First-principles data

HSE gives Sn3SiO8 (Cmmm) a unit cell volume of 260.2 Å³ and a number of atoms in the cell of 24. r²SCAN predicts that AgZn2Al intermetallic (R-3m) has a volume of the conventional unit cell (hexagonal axes) of 185.9 Å³, a number of atoms in the cell of 12 and a volume per atom of 15.49 Å³. r²SCAN gives BiFeBr4 (P4/nnc) a unit cell volume (Z = 4) of 818.6 Å³. r2SCAN+rVV10 predicts that Th2O3I2 (P-3m1) has a volume of the unit cell (Z = 1) of 164.2 Å³. GGA-PBEsol gives cuprous aluminum chloride (I-4) a unit cell volume of 295.7 Å³ and a number of formula units Z of 2. GGA-PBEsol predicts that NbMnCo3Cu3 (P-4m2) has a conventional cell volume (Z = 1) of 93.90 Å³ and a volume per atom of 11.74 Å³. r²SCAN predicts that HfAu intermetallic (P4/nmm) has a volume of the conventional unit cell (Z = 2) of 77.12 Å³. PBE+D3(BJ) gives orthorhombic chromium diiodide a volume of the conventional unit cell (Z = 4) of 376.3 Å³. GGA-PBEsol gives indium aluminum nitride (InAlN2) (P3m1) a unit cell volume of 51.45 Å³ and a number of formula units Z of 1. r2SCAN+rVV10 predicts that cobalt ruthenium telluride (Co5RuTe12) (C2/m) has a unit-cell volume (36 atoms) of 838.8 Å³ and a volume per atom of 23.30 Å³. r2SCAN+rVV10 predicts that Ti4SnS5Se5 (P3m1) has a volume of the unit cell of 323.2 Å³ and a number of formula units Z of 1. GGA-PBEsol gives Ti4Al3Si4Ge (C2) a volume of the unit cell of 358.4 Å³ and a number of formula units Z of 2. PET-OMat-S (machine-learned potential) gives cesium potassium iodide (CsK2I3) (I4/mmm) a conventional cell volume of 622.0 Å³ and a number of atoms in the cell of 12. r2SCAN+rVV10 predicts that cesium potassium bismuth bromide (Cs2KBiBr6) (P2_1/c) has a unit cell volume of 790.6 Å³ and a number of atoms in the cell of 20. r²SCAN gives Ba3La2V5O15 (P4/mmm) a conventional cell volume (Z = 1) of 302.5 Å³. optB88-vdW predicts that strontium gold phosphide (Sr2AuP) (R3m) has a unit-cell volume (hexagonal axes, 12 atoms) of 374.1 Å³. r2SCAN+rVV10 predicts that RbKNa2Bi2Si2O7(CO3)2 (P1) has a unit cell volume (23 atoms) of 314.4 Å³. MS0 gives B2 caesium bromide a volume of the unit cell (Z = 1) of 82.81 Å³. r²SCAN gives chromium rhodium telluride (CrRh2Te4) (C2/m) (remark: doubtful) a volume of the unit cell (14 atoms) of 327.5 Å³ and a volume per atom of 23.39 Å³. GGA-PBEsol gives BeHg3TeS3 (R3m) a cell volume V (hexagonal axes) of 577.2 Å³ and a number of formula units Z of 3. r2SCAN0 predicts that Ba24MgZr5O36 (P-1) has a cell volume V of 1194 Å³ and a number of atoms in the cell of 66. HSE gives LaPdCuZn (R3m) a volume of the conventional unit cell (hexagonal axes, 12 atoms) of 245.5 Å³. PET-OMat-S (machine-learned potential) predicts that GeSi2P4 (P2_1/m) has a unit cell volume of 315.8 Å³, a number of formula units Z of 2 and a volume per atom of 22.55 Å³. LDA gives Ca2SrPBi (P4/mmm) a unit cell volume of 150.4 Å³ and a number of atoms in the cell of 5.